Computed values

r²SCAN gives layered RhLiO2 an average frequency weighted by the Li partial VDOS of 271 cm-1, an average frequency weighted by the Rh partial VDOS of 256 cm-1 and an average frequency weighted by the O partial VDOS of 454 cm-1.

r2SCAN+rVV10 gives SnHgAg2Se2S2 (C2, No. 5) a phonon band center of 138 cm-1, a Debye temperature from the mean phonon frequency of 265 K, a width of the largest phonon bandgap of 60 cm-1, an E_ZPE of 25.7 meV/atom and a specific heat capacity at constant volume c_V (T = 298 K) of 0.250 J/g·K.

r²SCAN predicts that Pd16S7 (I-43m) has an average frequency weighted by the Pd partial VDOS of 127 cm-1 and an average frequency weighted by the S partial VDOS of 290 cm-1.

r2SCAN+U predicts that Ga4V2O9 (P-3c1) has an average frequency weighted by the Ga partial VDOS of 227 cm-1, an average frequency weighted by the V partial VDOS of 301 cm-1 and an average frequency weighted by the O partial VDOS of 459 cm-1.

r2SCAN+rVV10 predicts that Pd3Cs2S4 (Fmmm, No. 69) has an average frequency weighted by the Cs partial VDOS of 59 cm-1, an average frequency weighted by the Pd partial VDOS of 151 cm-1 and an average frequency weighted by the S partial VDOS of 254 cm-1.

r²SCAN predicts that RhMn4S8 (C2/m, No. 12) has an average frequency weighted by the Mn partial VDOS of 196 cm-1, an average frequency weighted by the Rh partial VDOS of 162 cm-1 and an average frequency weighted by the S partial VDOS of 253 cm-1.

r2SCAN+rVV10 predicts that SiSeS (Ima2, No. 46) has an average frequency weighted by the Si partial VDOS of 381 cm-1, an average frequency weighted by the Se partial VDOS of 143 cm-1 and an average frequency weighted by the S partial VDOS of 253 cm-1.

r2SCAN+U gives CoMoO3(SeO3)·H2O (P-1, No. 2) an average frequency weighted by the Co partial VDOS of 189 cm-1, an average frequency weighted by the Mo partial VDOS of 281 cm-1, an average frequency weighted by the H partial VDOS of 1661 cm-1, an average frequency weighted by the Se partial VDOS of 256 cm-1 and an average frequency weighted by the O partial VDOS of 442 cm-1.

r²SCAN predicts that hexagonal elpasolite AlNaCs2F6 has an average frequency weighted by the Cs partial VDOS of 72 cm-1, an average frequency weighted by the Na partial VDOS of 203 cm-1, an average frequency weighted by the Al partial VDOS of 450 cm-1 and an average frequency weighted by the F partial VDOS of 284 cm-1.

r²SCAN predicts that BiLuO4 (C2/c, No. 15) has an average frequency weighted by the Lu partial VDOS of 129 cm-1, an average frequency weighted by the Bi partial VDOS of 147 cm-1 and an average frequency weighted by the O partial VDOS of 413 cm-1.

r²SCAN gives BiBO3 (bismuth orthoborate) (P2_1/c, No. 14) an average frequency weighted by the Bi partial VDOS of 105 cm-1, an average frequency weighted by the B partial VDOS of 882 cm-1 and an average frequency weighted by the O partial VDOS of 458 cm-1.

r²SCAN predicts that Sn2Ba3 (P4_32_12, No. 96) has an average frequency weighted by the Ba partial VDOS of 70 cm-1 and an average frequency weighted by the Sn partial VDOS of 87 cm-1.